First-principles data

Task: estimate the r²SCAN result for Al5P3Sb2 [R3m].
Answer: cell volume (hexagonal axes) 715.6 Å³ and number of formula units Z 3